{"formula": "TlAg2CeBr6", "sg": "R3", "xc": "r2SCAN+U", "field gradient Vzz (Tl) [×10²¹ V/m²]": 4.74, "field gradient's asymmetry (Tl)": 0.00}
{"formula": "PbTiO4", "sg": "No. 109", "xc": "r²SCAN", "field gradient Vzz (Pb) [×10²¹ V/m²]": 20.2, "field gradient's asymmetry (Pb)": 0.50, "field gradient Vzz (Ti) [×10²¹ V/m²]": 3.26, "field gradient's asymmetry (Ti)": 0.81, "quadrupole coupling size (Ti) [MHz]": 19.5, "highest NQR line (Ti) [MHz]": 3.88}
{"formula": "Y4SiSbTe2", "sg": "No. 10", "xc": "r2SCAN+rVV10", "field gradient Vzz (Si) [×10²¹ V/m²]": 0.33, "field gradient's asymmetry (Si)": 0.39, "field gradient Vzz (Sb) [×10²¹ V/m²]": 1.39, "field gradient's asymmetry (Sb)": 0.14, "quadrupole coupling size (Sb) [MHz]": 18.2, "highest NQR line (Sb) [MHz]": 5.45}
{"formula": "RhSnSbO6", "sg": "P42nm", "xc": "r²SCAN", "field gradient Vzz (Rh) [×10²¹ V/m²]": 4.67, "field gradient's asymmetry (Rh)": 0.60, "field gradient Vzz (Sn) [×10²¹ V/m²]": 5.36, "field gradient's asymmetry (Sn)": 0.95, "field gradient Vzz (Sb) [×10²¹ V/m²]": -5.01, "field gradient's asymmetry (Sb)": 0.71}
{"formula": "CaAgBiS3", "sg": "P21/m", "xc": "r²SCAN", "field gradient Vzz (Ag) [×10²¹ V/m²]": 5.82, "field gradient's asymmetry (Ag)": 0.12, "field gradient Vzz (Ca) [×10²¹ V/m²]": 1.55, "field gradient's asymmetry (Ca)": 0.00, "quadrupole coupling size (Ca) [MHz]": 1.53, "highest NQR line (Ca) [MHz]": 0.327}
{"formula": "Y2Ru3Pt", "sg": "R-3m", "xc": "r²SCAN", "field gradient Vzz (Y) [×10²¹ V/m²]": -0.82, "field gradient's asymmetry (Y)": 0.00, "field gradient Vzz (Ru) [×10²¹ V/m²]": 4.50, "quadrupole coupling size (Ru) [MHz]": 50.1, "highest NQR line (Ru) [MHz]": 13.6}
{"formula": "scheelite strontium tungstate", "sg": "No. 88", "xc": "r²SCAN", "field gradient Vzz (O) [×10²¹ V/m²]": 2.15, "field gradient's asymmetry (O)": 0.44, "quadrupole coupling size (O) [MHz]": 1.33, "highest NQR line (O) [MHz]": 0.386}
{"formula": "Ta4Nb4Au", "sg": "No. 139", "xc": "r²SCAN", "field gradient Vzz (Nb) [×10²¹ V/m²]": 6.67, "field gradient's asymmetry (Nb)": 0.28}
{"formula": "Ni3Pt3Sn2", "sg": "No. 47", "xc": "r²SCAN", "field gradient Vzz (Sn) [×10²¹ V/m²]": -1.12, "field gradient's asymmetry (Sn)": 0.97}
{"formula": "C3H8INO2", "sg": "P21/c", "xc": "r2SCAN+rVV10", "field gradient Vzz (N) [×10²¹ V/m²]": 2.16, "field gradient's asymmetry (N)": 0.29, "quadrupole coupling size (N) [MHz]": 1.07, "highest NQR line (N) [MHz]": 0.880, "field gradient Vzz (I) [×10²¹ V/m²]": -8.46, "field gradient's asymmetry (I)": 0.95}
{"formula": "BaHf2CuAs4", "sg": "No. 63", "xc": "r²SCAN", "field gradient Vzz (Ba) [×10²¹ V/m²]": 3.49, "field gradient's asymmetry (Ba)": 0.74, "quadrupole coupling size (Ba) [MHz]": 19.9, "highest NQR line (Ba) [MHz]": 10.8, "field gradient Vzz (Hf) [×10²¹ V/m²]": 2.40, "field gradient's asymmetry (Hf)": 0.65}
{"formula": "MgMnSiO5", "sg": "No. 2", "xc": "r2SCAN+U", "field gradient Vzz (Mg) [×10²¹ V/m²]": 3.23, "field gradient's asymmetry (Mg)": 0.75, "quadrupole coupling size (Mg) [MHz]": 15.5, "highest NQR line (Mg) [MHz]": 4.28, "field gradient Vzz (Si) [×10²¹ V/m²]": -1.63, "field gradient's asymmetry (Si)": 0.59}